Computed values

SrCoO2 [Cmcm], (010) surface, slab: large by RPBE -> adsorption energy of atomic oxygen at the GGA-RPBE level 0.98 eV
Y2GaSe [Cmcm], (010) slab by RPBE -> adsorption energy of atomic oxygen at the GGA-RPBE level -0.459 eV
ZrNbB2 [Amm2], (111) slab, slab: large by RPBE -> adsorption energy of atomic oxygen at the GGA-RPBE level -2.055 eV
MoNiP2 [P6_3/mmc], (10-13) slab by RPBE -> adsorption energy of atomic oxygen at the GGA-RPBE level -0.15 eV, adsorption energy of atomic nitrogen at the GGA-RPBE level -0.13 eV, nitrogen adsorption energy minus oxygen adsorption energy calculated with the RPBE functional 0.02 eV